Ca2Mn2Si2C [I4/mmm] by r²SCAN+rVV10 → shortest Mn–C bond length 2.02 Å, shortest Ca–C bond length 2.52 Å, shortest Mn–Si bond length 2.60 Å
Y<sub>8</sub>As<sub>3</sub>PS<sub>3</sub> [R-3m] by DFT (r2SCAN) → shortest Y–P bond length 2.77 Å, shortest Y–S bond length 2.82 Å, shortest Y–As bond length 2.83 Å